Calculated properties

| Compound | Symmetry | Theory | Result | lab value |
|---|---|---|---|---|
| orthorhombic Cu3NbSe2S2 | Cmm2 | DFT (r2SCAN) | rms vibrational amplitude of copper along a single axis at T = 0 K 0.051 Å; rms vibrational amplitude of niobium along a single axis at T = 0 K 0.034 Å; rms vibrational amplitude of selenium along a single axis at T = 0 K 0.043 Å; rms vibrational amplitude of sulfur along a single axis at T = 0 K 0.050 Å | - |
| NiTe | R-3m | r2SCAN+rVV10 | E_f -0.1 eV atom⁻¹ | NiTe (NiAs type, P63/mmc): formation enthalpy -8.52 kcal/mol (298 K) |